With DFT (r2SCAN), we obtain for YSbO4 (space group P21/c) (no spin) a formation energy per atom of -2.63 eV/atom.

With r²SCAN+SOC, we obtain for zinc at the platinum position (Zn_Pt) in platinum ditelluride (PtTe₂) (space group P3̄m1, No. 164) (on 1 of 9 sublattice sites) a near-Fermi-level density of states (DOS, window half-width ≈ 0.4 eV) of 0.382 states/eV per atom.

Calculations on Cu4HfS4 (space group I-42m) with DFT (r2SCAN) yield an energy above hull (E_hull) of 57 meV atom⁻¹, an atomization energy per atom of 4.45 eV/atom, a crystallographic density Dx of 5.69 g/cm³ and a SOC-corrected formation energy of -0.699 eV/atom.

With r²SCAN+U, we obtain for SrFe3O(PO4)3 (space group P21/m) an incompressibility of 94 GPa.